tetragonal LaPd₂Ge₂ (lanthanum palladium germanide) (I4/mmm) by DFT-PBE -> unit cell volume 198.3 Å³, number of atoms in the cell 10
orthorhombic Zr₂NiAu intermetallic (Pmc2₁) by DFT (r2SCAN) -> unit cell volume (8 atoms) 148.4 Å³, volume per atom 18.56 Å³
tetragonal ThOS (P4/nmm) by optB86b-vdW -> unit cell volume (Z = 2) 106.1 Å³
monoclinic TaWS₂Te₂ (Cm) by rev-vdW-DF2 -> unit cell volume 262.7 Å³, number of formula units Z 2
tetragonal LiBiF₄ (lithium bismuth fluoride) (I4₁/a) by MACE-MPA-0 (machine-learned potential) -> unit cell volume 326.1 Å³, number of formula units Z 4
monoclinic Y₈MgC₄ (yttrium magnesium carbide) (C2/m) by DFT (r2SCAN) -> unit cell volume 589.4 Å³, number of formula units Z 2
triclinic Tl₂In₂ZrTe₄ (thallium indium zirconium telluride) (P-1) by MACE-MPA-0 (machine-learned potential) -> unit cell volume (9 atoms) 309.1 Å³, volume per atom 34.35 Å³
monoclinic Ho₄Ni₁₀Ga₂₁ intermetallic (C2/m) by DFT (r2SCAN) -> unit cell volume (Z = 2) 1048 Å³
hexagonal TiCrP (titanium chromium phosphide) (P-62m) by DFT-PBEsol -> unit cell volume 111.6 Å³, number of atoms in the cell 9
trigonal CoAl₅ intermetallic (P-3m1) by EAM (force field) -> unit cell volume 94.02 Å³, number of formula units Z 1, volume per atom 15.67 Å³
tetragonal La₅YAu₄In₂ intermetallic (I4mm) by DFT-PBEsol -> unit cell volume 631.6 Å³, number of formula units Z 2
δ′-NbN (P63/mmc) by PET-MAD-S 1.6 (machine-learned potential) -> unit cell volume 42.88 Å³, number of formula units Z 2
rhombohedral Mg₃Cu₂In₂ intermetallic (R-3m) by DFT-PBEsol -> unit cell volume (hexagonal axes, 21 atoms) 393.6 Å³
monoclinic AlTaO₄ (aluminum tantalum oxide) (C2/c) by SevenNet-0 (machine-learned potential) -> unit cell volume (24 atoms) 231.4 Å³
Li2SrMg(PO4)2 (P-3) by DFT (r2SCAN) -> unit cell volume 148.8 Å³, number of formula units Z 1, volume per atom 10.63 Å³
cubic Ta₃Al₂C (tantalum aluminum carbide) (P4₁32) by DFT (r2SCAN) -> unit cell volume 351.6 Å³, number of atoms in the cell 24
trigonal Al₂AsSb (P3m1) by SCAN -> unit cell volume 104.0 Å³, number of formula units Z 1
rhombohedral ordered Hg₀.₇₅Cd₀.₂₅Se₀.₅Te₀.₅ (R3m) by r2SCAN+D4 -> unit cell volume (hexagonal axes) 766.2 Å³, number of atoms in the cell 24
monoclinic ordered Ti₀.₇₅Hf₀.₂₅O₂ (Pm) by PET-OMAD-S (machine-learned potential) -> unit cell volume (12 atoms) 209.0 Å³
tetragonal ordered HgS₀.₈Se₀.₂ (I4/mmm) by DFT (LDA) -> unit cell volume 405.0 Å³, number of atoms in the cell 20
tetragonal NaScGeO₄ (I-4) by DFT-PBEsol -> unit cell volume 226.6 Å³, number of atoms in the cell 14
cubic Rb₃BiCl₆ (rubidium bismuth chloride) (Fm-3m) by DFT (r2SCAN) -> unit cell volume 1525 Å³, number of atoms in the cell 40
rhombohedral WRu₃C₄ (tungsten ruthenium carbide) (R3m) by mBEEF -> unit cell volume (hexagonal axes, Z = 3) 280.1 Å³
tetragonal YRhP (yttrium rhodium phosphide) (I4₁md) by hybrid DFT (HSE06) -> unit cell volume (Z = 4) 219.2 Å³, volume per atom 18.27 Å³